Computed values

- C1 Li1 N1 S1 (R3m): rev-vdW-DF2 lowest Γ-point phonon frequency excluding acoustic modes (imaginary reported as negative) 94.57 cm⁻¹
- In3AlN3As (Pm): PET-MAD-S 1.6 (machine-learned potential) lowest Γ-point phonon frequency excluding acoustic modes (imaginary reported as negative) 63.73 cm⁻¹
- Cd2 K1 Mg2 P3 (R-3m): HSE06 lowest Γ-point phonon frequency excluding acoustic modes (imaginary reported as negative) 52.66 cm⁻¹
- Au1 Sb1 Sn1 (R-3m): PET-OMat-S (machine-learned potential) lowest Γ-point phonon frequency excluding acoustic modes (imaginary reported as negative) 11.90 cm⁻¹
- zinc blende GaAs (F-43m), [110], [001] shear strain component = +0.75%: GFN1-xTB (tight binding) lowest Γ-point phonon frequency excluding acoustic modes (imaginary reported as negative) 211.5 cm⁻¹
- Ge1 Hf1 N2 O1 (I4mm): PBEsol lowest Γ-point phonon frequency excluding acoustic modes (imaginary reported as negative) 143.4 cm⁻¹
- LuNbO4 (Cmcm): r2SCAN+D3(BJ) lowest Γ-point phonon frequency excluding acoustic modes (imaginary reported as negative) 88.47 cm⁻¹, average electronic part of the relative permittivity 3.584, n_avg (long-wavelength limit, mean over directions) 1.893
- N4 Sc2 Sn1 Zn1 (I-4): MACE-MPA-0+D3(BJ) (machine-learned potential) lowest Γ-point phonon frequency excluding acoustic modes (imaginary reported as negative) 129.5 cm⁻¹
- Au1 Pt2 Zn3 (P4/mmm), at 1.5 GPa: r²SCAN lowest Γ-point phonon frequency excluding acoustic modes (imaginary reported as negative) 44.61 cm⁻¹
- Ag2PbBr4 (C2/m), +1.5% biaxial strain in the (010) plane, other dimensions held: PBEsol lowest Γ-point phonon frequency excluding acoustic modes (imaginary reported as negative) 12.40 cm⁻¹
- TaNbAsBi (Pmm2): PET-OMAD-S (machine-learned potential) lowest Γ-point phonon frequency excluding acoustic modes (imaginary reported as negative) 41.27 cm⁻¹
- W2IrNi (Pmm2): HSE06 (remark: doubtful: differences from other cells or methods may come from unequal k-meshes, smearings or other settings) lowest Γ-point phonon frequency excluding acoustic modes (imaginary reported as negative) 83.40 cm⁻¹
- ε-Cu3Sn (Pmmn), +1.6% biaxial strain parallel to (001), zero out-of-plane strain: SevenNet-l3i5 (machine-learned potential) lowest Γ-point phonon frequency excluding acoustic modes (imaginary reported as negative) 70.21 cm⁻¹
- C1 F5 N1 S2 (P-1), at 3 GPa: MACE-MPA-0+D3(BJ) (machine-learned potential) lowest Γ-point phonon frequency excluding acoustic modes (imaginary reported as negative) 58.01 cm⁻¹
- Hf3 O2 S2 Zr1 (P3m1): PBEsol lowest Γ-point phonon frequency excluding acoustic modes (imaginary reported as negative) 69.47 cm⁻¹
- scheelite ScVO4: r²SCAN lowest Γ-point phonon frequency excluding acoustic modes (imaginary reported as negative) 184.6 cm⁻¹, average lattice thermal conductivity at 300 K 5.476 W m-1 K-1, lattice thermal conductivity perpendicular to the c axis at 300 K 6.146 W m-1 K-1, κ_L along the c axis at 300 K 4.134 W m-1 K-1, average lattice thermal conductivity of the isotopically pure crystal at 300 K 5.478 W m-1 K-1